Calculated properties

compound, symmetry, system, observed, method, remark, result
Hf₂ZrTa₃Mn₆, Cmmm, -, -, r²SCAN, -, DOS near EF (about ±0.4 eV) 0.730 states/eV per atom; degree of spin polarisation around EF -51.61 %; largest single-site spin moment (m_max) 0.571 Bohr magnetons
TiCrC, P6̄2m, -, -, r²SCAN, -, imaginary part of the interband dielectric function at 0.5 eV 27; imaginary part of the interband dielectric function at 0.75 eV 23; imaginary part of the interband dielectric function at 1 eV 23; imaginary part of the interband dielectric function at 1.25 eV 27; imaginary part of the interband dielectric function at 1.5 eV 28; imaginary part of the interband dielectric function at 2 eV 30
ScInS₂, R3̄m, "antisite In on the S sublattice, in the growth limit that most favours this defect", -, r2SCAN with HSE06 band edges, further charges may be stable, defect formation energy of the +3 charge state for EF at the valence band edge 0.76 eV; defect formation energy of the +2 charge state for EF at the valence band edge 1.24 eV; defect formation energy of the +1 charge state for EF at the valence band edge 1.60 eV; defect formation energy of the 0 charge state for EF at the valence band edge 2.11 eV; defect formation energy of the -1 charge state for EF at the valence band edge 2.41 eV; defect formation energy of the -2 charge state for EF at the valence band edge 3.17 eV
Ba5Mg4In, P4/mmm, -, -, r²SCAN, -, width of the hyperbolic region 0.00 eV; mean imaginary part of the interband dielectric function from 800 to 2500 nm 25
Ca2PdPt3, R-3m, -, -, r²SCAN, -, ρλ along the worst axis 14.5 ×10⁻¹⁶ Ω m²
Cs2TlCl3, Immm, -, -, GGA-PBEsol, doubtful, directionally averaged hole effective mass (harmonic mean) 1.284 m0
Pr(ClO₃)₃·2H₂O, P2₁2₁2₁, -, -, r2SCAN+rVV10, -, effective electron mass in the a direction 5.4 m0; b-axis electron effective mass 8.2 m0; conduction-band effective mass along c 21 m0
beta-Ga2O3, C2/m, Cl on O's site next to Ge on Ga's site, -, HSE, -, defect magnetic moment μ in the q = +2 state 0 Bohr magnetons; defect magnetic moment μ in the q = 0 state 0 Bohr magnetons
PtIr2Si2, P-3m1, -, -, PET-OMat-S (machine-learned potential), -, softest optical mode frequency at q = 0 (negative if unstable) 119.7 1/cm
amorphous Hf₀.₆₅Al₀.₃₅O₁.₈₂₅, -, -, -, r2SCAN+rVV10, a learned potential made the glass, "κ_min (Cahill-Pohl, 300 K) 1.0 W/mK; high-temperature minimum thermal conductivity (Cahill model) 1.2 W/mK; longitudinal wave velocity 5.14 km s⁻¹; S-wave velocity 2.81 km s⁻¹"
Zn₂NiTeO₆, C2/c, -, -, HSE, -, theoretical direct gap Eg^dir 2.30 eV; theoretical band gap with SOC 2.23 eV
La₂Si₂As₂P₃H, P2₁, -, -, Boltzmann equation in r2SCAN, -, "relative coherence contribution to the lattice thermal conductivity at 300 K (BTE, r2SCAN) 4.48 %; maximum-to-minimum directional phonon thermal conductivity ratio at 300 K from the r²SCAN functional 2.4; κ_lat along the lowest-conductivity axis (T = 300 K, r²SCAN) 2.61 W/mK; mean fractional phonon linewidth ⟨Γ/ω⟩ at T = 300 K from r²SCAN 1.0 %; direction-averaged lattice contribution to the thermal conductivity at 300 K from Boltzmann transport theory at the r2SCAN level 4.39 W/mK"
Sc2IrAg, Fm-3m, -, -, r²SCAN, -, D(EF) with spin-orbit interaction 0.45 per eV per atom
AlBiS₂, C2/c, -, -, r²SCAN, -, unit-cell parameter a 16.51 angstrom; length of lattice vector b 3.518 angstrom; unit-cell parameter c 6.122 angstrom; ρ 5.651 g cm⁻³; average nearest-neighbor distance 2.499 angstrom; lattice parameter β (conventional cell) 97.38 °
HfNb₃C₄, Pm3̄m, -, -, "the Boltzmann equation for a metal (r2SCAN, scaled by Ziman's formula, with PBEsol's spin-orbit correction)", -, "phonon-limited resistivity at 77 K from the Ziman formula (r2SCAN, including any spin-orbit correction) 3.51 μΩ-cm"
GaB₂As₂Sb, Imm2, -, -, r²SCAN, -, atomic volume 17.9 Å³/atom
Ti3Fe2Zn, P4/mmm, at 2.5 GPa, -, HSE, -, DOS near EF (about ±0.2 eV) 0.167 states/eV per atom
amorphous Y0.6Al0.4O1.5 on Si, -, -, -, dielectric-dependent PBE0, a learned potential made the glass; this method failed its lab check, theoretical band-gap energy of the gate insulator 6.205 eV
Rb₂ThAg₂Se₄, C2/m, "substitutional Sb on the Se site (4-fold site), with 12.5% antimony", -, r2SCAN+D3(BJ), doubtful, net spin magnetic moment per cell 0.333 Bohr magnetons; largest single-site spin moment (m_max) 0.095 Bohr magnetons
LaMnSbO, P4/nmm, evaluated at temperature T = 300 K, -, r²SCAN, -, lattice contribution to the thermal conductivity along a within one grain of size 100 nm 5.2 W/mK; lattice thermal conductivity κL of an individual 100 nm crystallite along the b axis 5.2 W/mK; intragrain lattice thermal conductivity along c for a grain size of 100 nm 1.8 W/mK
single-layer MoSSe (Se side down) contacted by TaN (110), -, -, -, r2SCAN+rVV10, -, rigid work of separation 1.30 J/m^2; interlayer distance 2.62 angstrom; contact work function 4.35 eV; vacuum level shift on adding the 2D layer 0.574 eV
CrB-type tantalum monoboride, -, -, -, r²SCAN, -, density of states at the Fermi level 0.20 per eV per atom
Pd₄Cu₂Zn, P1, -, -, r²SCAN, -, plasma energy ħω_p 3.88 eV; square root of the mean-square Fermi velocity 4.70 ×10⁵ m/s; ρ0 × λ 16.2 ×10⁻¹⁶ Ω m²; minimum plasma energy ħω_p 3.64 eV; Drude plasma energy (maximum over directions) 4.10 eV; resistivity–mean free path product along the best axis 14.9 ×10⁻¹⁶ Ω m²
NaSbS2, C2/m, -, "NaSbS2 (β, NaCl type, high-temperature modification, Fm-3m): density 3.6 g/cm³ (X-ray density)", r²SCAN, -, unit-cell parameter a 12.71 angstrom; length of lattice vector b 5.548 angstrom; unit-cell parameter c 5.866 angstrom; ρ 3.729 g cm⁻³; average nearest-neighbor distance 2.580 angstrom; lattice parameter β (conventional cell) 116.0 °